[r2SCAN+D3] α-CsCl in Pm-3m: shear modulus of a randomly oriented polycrystal = 11.9 GPa, E (polycrystalline average) = 29.8 GPa, aggregate Poisson's ratio = 0.249, elastic tensor component C11 = 38.8 GPa, elastic tensor component C12 = 10.2 GPa, elastic tensor component C13 = 10.2 GPa; vs expt.: shear modulus 10 GPa (cubic, 293 K, polycrystal average from single-crystal data), Young's modulus 25 GPa (cubic, polycrystal, 293 K), Poisson's ratio 0.27 (cubic, polycrystal, 293 K), C11 36.44 GPa (single crystal, 298 K), C12 9.2 GPa (single crystal, 293 K, ultrasonic)
[hybrid DFT (HSE06)] delafossite CoPdO2: shear modulus of a randomly oriented polycrystal = 106 GPa, E (polycrystalline average) = 276 GPa, aggregate Poisson's ratio = 0.302, elastic tensor component C11 = 363 GPa, elastic tensor component C12 = 128 GPa, elastic tensor component C13 = 132 GPa
[BEEF-vdW] Al: shear modulus of a randomly oriented polycrystal = 33.8 GPa, E (polycrystalline average) = 89.5 GPa, aggregate Poisson's ratio = 0.321, elastic tensor component C11 = 123 GPa, elastic tensor component C12 = 63.8 GPa, elastic tensor component C13 = 63.8 GPa; vs expt.: shear modulus 25 GPa (fcc, 298 K), Young's modulus 69 GPa (wire), Poisson's ratio 0.33 (fcc), C11 107.3 GPa (fcc, single crystal, 298 K), C12 61.9 GPa (fcc, single crystal, extrapolated to 0 K)